Within r2SCAN, La2ScIn2 [Immm] is found to have a site moments (La) of 0.19 μB and a site moments (Sc) of 0.26 μB.
Within r2SCAN, PdP3O9 [Cc] is found to have a site moments (Pd) of 0.61 μB.
Within r2SCAN+U, 4H hexagonal perovskite BaCrO3 is found to have a site moments (Cr) of 1.85 μB.
CrFe2Ni9 [P4/mmm] was studied in r2SCAN, where its site moments (Cr) equals 2.70 μB and its site moments (Fe) equals 3.19 μB.
MnSeF [P3m1] was studied in r2SCAN+rVV10, where its site moments (Mn) equals 3.83 μB, its site moments (Se) equals -0.28 μB and its site moments (F) equals 0.08 μB.
HfRhPt6 [P4/mmm] was studied in r2SCAN, where its site moments (Rh) equals 0.95 μB.
Within r2SCAN, PuSeS [P21/c] is found to have a site moments (Pu) of 4.82 μB, a site moments (Se) of -0.06 μB and a site moments (S) of -0.09 μB.
La2Mg [I4/mmm] was studied in r2SCAN, where its site moments (La) equals 0.21 μB and its site moments (Mg) equals -0.07 μB.
Within r2SCAN+rVV10, LiTlPuCl5 [C2/c] is found to have a site moments (Pu) of 4.70 μB.
CeRuAsO [P4/nmm] was studied in r2SCAN, where its site moments (Ce) equals 0.73 μB.
Within r2SCAN, Pt2AlCrO8 [Immm] is found to have a site moments (Pt) of -0.11 μB and a site moments (Cr) of 1.67 μB.
Within r2SCAN+U, Ra2Cu2VF12 [P-1] is found to have a site moments (Cu) of 0.79 μB and a site moments (V) of -0.77 μB.
Within r2SCAN, MgVRhIr [F-43m] is found to have a site moments (V) of 0.79 μB and a site moments (Rh) of 0.24 μB.
Within r2SCAN, Fe2CoB2 [Immm] is found to have a site moments (Fe) of 2.38 μB, a site moments (Co) of 1.05 μB and a site moments (B) of -0.09 μB.
Within r2SCAN, K2Mn2US6 [C2/m] is found to have a site moments (Mn) of 4.03 μB and a site moments (U) of 1.42 μB.
Within r2SCAN+U, GdCu3Mn4O12 [Im-3] is found to have a site moments (Gd) of -6.91 μB, a site moments (Cu) of -0.64 μB, a site moments (Mn) of 2.88 μB and a site moments (O) of -0.10 μB.
Within r2SCAN, FeNi2Pd6 [P-3] is found to have a site moments (Fe) of 3.42 μB, a site moments (Ni) of 1.12 μB and a site moments (Pd) of 0.28 μB.
Within r2SCAN, Y2Ti3Ge4 [P21/c] is found to have a site moments (Y) of 0.08 μB.
CuMnFeTe4 [P4122] was studied in r2SCAN, where its site moments (Cu) equals -0.09 μB, its site moments (Mn) equals 3.90 μB and its site moments (Fe) equals 2.83 μB.
Within r2SCAN, V2Fe3Rh3 [Pmmm] is found to have a site moments (V) of -1.57 μB.
Within r2SCAN+U, Cs2UBr6Cl [R-3] is found to have a site moments (U) of 1.32 μB, a site moments (Br) of -0.06 μB and a site moments (Cl) of -0.07 μB.
Within r2SCAN+U, NaNpSn2Cl8 [P-1] is found to have a site moments (Np) of 3.71 μB.
Within r2SCAN+U, RbAgPuCl5 [C2/c] is found to have a site moments (Pu) of 4.72 μB.
Co2Mn3Fe(PO4)6 [P1] was studied in r2SCAN+U, where its site moments (Fe) equals -4.01 μB.